Laboratory data

| compound | heat capacity [k_B per atom], measured |
|---|---|
| I (298 K) | 3.32 |
| I | 3.457 |
| I (298 K) | 3.273 |
| I (293 K) | 3.28 |